Calculated properties

Compound & Space group & Theory & Result \\
\hline
Co1 Fe1 Mn1 & I4mm, tetragonal & PBEsol & volume of the conventional unit cell 65.48 Å³; number of atoms in the cell 6; volume per atom 10.91 Å³ \\
B4 Si1 U3 & Pmmm, orthorhombic & r2SCAN & unit cell volume 103.3 Å³; number of atoms in the cell 8 \\
titanium dioxide (TiO2) & P3_221, trigonal & r2SCAN & conventional cell volume 161.6 Å³; number of formula units Z 3; volume per atom 17.96 Å³ \\
Ca3Rh4Ge4 & I-43m & r2SCAN & cell volume V (Z = 2) 432.3 Å³ \\